Simulation summary

formula; space group; case; method; remark; result
thallium astatide (TlAt); Fm-3m, No. 225; -; DD-r²SCANH; -; calculated band gap Eg 2.69 eV
Fe0.75Ni0.25Si; P213; random alloy; DFT (r2SCAN); -; "site-averaged size of the atomic-sphere spin moment on iron 0.84 μB; site-averaged size of the atomic-sphere spin moment on nickel 0.09 μB"
LaFe4P12; Im-3; (110) surface, ending in 2 P over Fe2P2; DFT (r2SCAN); -; work function 4.90 eV
ordered Cd0.25Zn0.75S; P-43m, No. 215; neutral V_Zn defect, Zn-rich; DFT (r2SCAN); -; total magnetic moment change ΔM 0.0 μB
Y5CoHg4; P4/mmm, No. 123; at 0.5 GPa; PBEsol+DMFT; -; "largest lasting magnetic moment of any d shell in the paramagnetic regime 0.731 μB; maximum equal-time d-shell moment 1.597 μB; quasiparticle mass enhancement factor m*/mb 1.355"
YbReO3; Pnma, No. 62; -; DFT (r2SCAN); -; "shortest Re–O bond length 2.03 Å; shortest Yb–O bond length 2.28 Å"
monolayer Bi2Te2Se stacked on monolayer GaS; -; -; r²SCAN+rVV10 with HSE06 band edges; this method failed a lab check: barrier for holes; valence band offset Ev(GaS) − Ev(Bi2Te2Se) -1.16 eV
KOCN; Ima2; -; DFT (r2SCAN); -; "E above hull 53 meV atom⁻¹; cohesive energy 5.11 eV/atom; D_calc 2.11 g/cm³"